First-principles data

compound	space group	theory	max. atomic moment [Bohr magnetons]	magnetisation μ0M [T]	Fermi-level spin polarization magnitude [%]	E(lowest non-FM order) − E(FM) [meV per magnetic atom]
Pt6MnSb	No. 225	DFT-r2SCAN	4.26	0.00	0.00	-45